DFT results

compound	functional	interface energy [J/m²]
Nb3Ga on α-Ga2O3(11-20)	r2SCAN meta-GGA	-0.37
Tm on BeTe(001)	r2SCAN meta-GGA	-1.18
TaPd3 on SiGe(110)	r2SCAN meta-GGA	0.16
C49-TiSi2 on CdZnTe2(110)	r2SCAN meta-GGA	0.91
CoSn2 on H-terminated diamond(111)	r2SCAN meta-GGA	-0.44
NiAl on diamond(100)	r2SCAN meta-GGA	4.23
V on InAlAs2(001)	r2SCAN meta-GGA	0.265
VSb2 on Si(111)	r2SCAN meta-GGA	0.93
YB12 on GaN(000-1)	r2SCAN meta-GGA	1.21
Zr2Si on Si(110), with interfacial Zn	r2SCAN meta-GGA	0.68
YCu2 on AlGaSb2(110)	r2SCAN meta-GGA	-0.60
ScCo on InGaAs2(001)	r2SCAN meta-GGA	-0.14
MgRh on Si(100)	r2SCAN meta-GGA	-0.71